First-principles data

With r2SCAN, we obtain for rhombohedral GaNiLa2 in R3m a cell volume (hexagonal axes, Z = 3) of 297.4 Å³.
Calculations on monoclinic Zn2Mn9MgO16 in C2 with PBE+U yield a cell volume (Z = 2) of 640.6 Å³.
Calculations on trigonal FeNb2 in P-3m1 with PBEsol yield a cell volume (6 atoms) of 89.47 Å³.
Calculations on monoclinic AlB7N8 in Cm with CHGNet 0.3.0 (machine-learned potential) yield a cell volume of 205.6 Å³ and a number of atoms in the cell of 32.
Calculations on orthorhombic Li2VO6As in Pna21 with r²SCAN+U yield a cell volume (40 atoms) of 428.8 Å³.
Calculations on orthorhombic Ag3MgBa4 in Pmm2 with r2SCAN yield a cell volume (Z = 1) of 307.7 Å³.
With PBEsol, we obtain for orthorhombic GeGa2O4 in Ama2 a cell volume (Z = 4) of 407.5 Å³.
With r2SCAN, we obtain for Mn2FeNiB4 in P-1 a cell volume of 131.0 Å³, a number of formula units Z of 2 and a volume per atom of 8.190 Å³.
With r²SCAN-L, we obtain for monoclinic AlGaIn3As5 in Cm a cell volume of 525.3 Å³ and a number of formula units Z of 2.
With HSE12, we obtain for NbMo2W in Ama2 a cell volume (Z = 4) of 259.9 Å³.
With r2SCAN, we obtain for monoclinic Ag4Ba2O3 in C2/m a cell volume (36 atoms) of 656.6 Å³.
Calculations on BaCu2GeS4 in P3121 with r2SCAN yield a cell volume of 519.1 Å³ and a number of formula units Z of 3.